Computed values

According to r²SCAN+SOC, Mn₃PtTe₈ in R3̄m, no. 166 has a magnetocrystalline anisotropy constant of 2.87 MJ/m³, a MAE of 1.9 meV per magnetic atom, an anisotropy field of 22 T, a magnetic hardness parameter κ of 5.69, a theoretical maximum energy product of 22 kJ/m³ and a spin magnetization of 0.33 T.
According to r²SCAN+SOC, FeIr2 in P-3m1 has a magnetocrystalline anisotropy constant of 12.0 MJ/m³ and a MAE of 3.1 meV per magnetic atom.
At the r²SCAN+SOC level, TiFeRh₄Zn₂ in P4/mmm, no. 123 shows a magnetocrystalline anisotropy constant of -0.51 MJ/m³, a MAE of -0.34 meV per magnetic atom and a spin magnetization of 0.47 T.
According to r²SCAN+SOC, La2Mn2C3 in C2/m has a magnetocrystalline anisotropy constant of 0.55 MJ/m³ and a MAE of 0.17 meV per magnetic atom.
At the r²SCAN+SOC level, CrRh3 in Pmmn shows a magnetocrystalline anisotropy constant of 0.56 MJ/m³ and a MAE of 0.19 meV per magnetic atom.
At the r²SCAN+SOC level, V₄Cr₃Pt in P4/mmm, no. 123 shows a magnetocrystalline anisotropy constant of -0.76 MJ/m³ and a MAE of -0.072 meV per magnetic atom.
According to r²SCAN+SOC, Fe₅CoGa₂ in Pbam, no. 55 has a magnetocrystalline anisotropy constant of 0.13 MJ/m³, a MAE of 0.013 meV per magnetic atom, a magnetic hardness parameter κ of 0.24, a theoretical maximum energy product of 238 kJ/m³ and a spin magnetization of 1.73 T.
At the r²SCAN+SOC level, MgMnGe in P4/nmm, no. 129 shows a magnetocrystalline anisotropy constant of 0.53 MJ/m³ and a MAE of 0.17 meV per magnetic atom.
At the r²SCAN+SOC level, CrNi₃Sb₄ in P3̄m1, no. 164 shows a magnetocrystalline anisotropy constant of -0.31 MJ/m³, a MAE of -0.28 meV per magnetic atom and a spin magnetization of 0.30 T.
At the r²SCAN+SOC level, La₃Mn₂N₆ in I4/mmm, no. 139 shows a magnetocrystalline anisotropy constant of 0.48 MJ/m³ and a MAE of 0.22 meV per magnetic atom.
According to r²SCAN+SOC, Y3Co8Al in R3m has a magnetocrystalline anisotropy constant of 0.66 MJ/m³, a MAE of 0.091 meV per magnetic atom, an anisotropy field of 2.4 T, a magnetic hardness parameter κ of 1.30, a theoretical maximum energy product of 98 kJ/m³ and a spin magnetization of 0.70 T.
At the r²SCAN+SOC level, BaMn2C2 in I4/mmm shows a magnetocrystalline anisotropy constant of 1.84 MJ/m³ and a MAE of 0.44 meV per magnetic atom.